{"compound": "MnPd15Sb4", "space_group": "P4/mmm", "method": "r2SCAN", "convex hull distance ΔE_hull [meV/atom]": 38, "E_coh per atom [eV/atom]": 4.12, "electronic density of states at the Fermi level N(EF) [per eV per atom]": 0.40, "Sommerfeld parameter γ from the bare DOS at EF [mJ/(mol K²)]": 18.8, "density ρ [g/cm3]": 11.1, "formation energy per atom including spin-orbit coupling [eV/atom]": -0.370}